First-principles data

WMnB2 in Amm2 was studied in DFT (r2SCAN), where its formation enthalpy equals -0.44 eV per atom.
Within hybrid DFT (HSE06), NaKO in P-43m is found to have a computed E_g (direct) of 3.31 eV, a density ρ of 2.43 g/cm^3 and a signed distance to the hull of all other phases (positive above) of 60 meV/atom.
delafossite CuAlO2 in R-3m (+0.75% uniaxial strain along [11-20]) was studied in PET-OMAD-S (machine-learned potential), where its energy difference ΔE with respect to the unstrained lattice equals 0.444 meV/atom and its tension-positive uniaxial stress equals 1.902 GPa.
Within DFT-PBE, TiSiC2 in P-4m2 (+2% biaxial strain in the (110) plane, other dimensions held) is found to have a computed band gap of 0.37 eV.
Within DFT-PBE, β′-Mg7Y is found to have a density ρ of 2.23 g/cm^3, a signed distance to the hull of all other phases (positive above) of -4 meV/atom, an atomization energy per atom of 1.88 eV per atom and a Fermi-level density of states of 0.57 per eV per atom.
RhTeBr in C2/m was studied in r2SCAN+rVV10, where its electron effective mass equals 0.45 mₑ.
Within DFT-PBEsol, L12 ScAl3 in Pm-3m (+0.8% biaxial strain in the (111) plane) is found to have a basal-plane resistivity scaling figure of merit (ρ_0λ) of 13.25 10⁻¹⁶ Ω m², a c-axis resistivity scaling figure of merit (ρ_0λ) of 13.20 10⁻¹⁶ Ω m², an energy difference ΔE with respect to the unstrained lattice of 1.349 meV/atom and a mean in-plane stress σ_∥ (positive = tensile) of 1.604 GPa.
AgZnNbSe4 in P-42m was studied in hybrid DFT (HSE06), where its computed band gap equals 0.49 eV.